Simulation summary

| Compound | Symmetry | Case | Theory | Ru Mössbauer isomer shift with respect to ruthenium metal [mm/s] | Mössbauer quadrupole coupling of ruthenium [mm/s] | Electric field gradient (EFG) V_zz at ruthenium nuclei [×10²¹ V/m²] | Electric field gradient asymmetry η at the ruthenium nucleus |
|---|---|---|---|---|---|---|---|
| tetragonal ScTaRu | I4/mmm | recoil-free γ-ray resonance absorption by ruthenium-99 | r²SCAN | 0.04 | -0.07 | -0.93 | 0.00 |
| monoclinic Sc4Ru2In5 | P2/m | recoil-free γ-ray resonance absorption by ruthenium-99 | r²SCAN | -0.08 | -0.61 | -7.86 | 0.59 |
| Sc4Ni2RuGa | R-3m | 99Ru Mössbauer spectrum | r²SCAN | 0.09 | 0.11 | 1.38 | 0.00 |
| Li2Mg2RuPdSn2 | P-4m2 | 99Ru Mössbauer spectrum | r²SCAN | -0.48 | -0.05 | -0.66 | 0.00 |
| cubic ZrRuPtIn | F-43m | recoil-free γ-ray resonance absorption by ruthenium-99 | r²SCAN | -0.52 | 0.01 | 0.065 | 0.00 |
| tetragonal RbMnRuAs2 | I-4m2 | recoil-free γ-ray resonance absorption by ruthenium-99 | r²SCAN | -0.38 | -0.15 | -1.96 | 0.00 |
| tetragonal Sc3Ru2Zn | P4/mmm | recoil-free γ-ray resonance absorption by ruthenium-99 | r²SCAN | -0.07 | 0.21 | 2.68 | 0.00 |
| hexagonal SrRuGe3 | P63/mmc | recoil-free γ-ray resonance absorption by ruthenium-99 | r²SCAN | -0.57 | 0.35 | 4.54 | 0.00 |
| rhombohedral CeY3Ru3 | R3m | recoil-free γ-ray resonance absorption by ruthenium-99 | r²SCAN | -0.09 | 0.90 | 11.6 | 0.29 |
| cubic Nd4MgRu | F-43m | recoil-free γ-ray resonance absorption by ruthenium-99 | r²SCAN | 0.19 | 0.52 | 6.72 | 0.00 |
| tetragonal MgNiRuP2 | I-4m2 | recoil-free γ-ray resonance absorption by ruthenium-99 | r²SCAN | -0.39 | -0.18 | -2.27 | 0.00 |
| monoclinic Ca2RuNbO6 | P21/m | recoil-free γ-ray resonance absorption by ruthenium-99 | r²SCAN | -0.59 | 0.29 | 3.69 | 0.24 |
| orthorhombic La3RuPt | Pnma | recoil-free γ-ray resonance absorption by ruthenium-99 | r²SCAN | 0.02 | -0.69 | -8.97 | 0.94 |
| monoclinic RbCdRuCl6 | C2 | recoil-free γ-ray resonance absorption by ruthenium-99 | r²SCAN+rVV10 | -0.64 | 1.35 | 17.5 | 0.28 |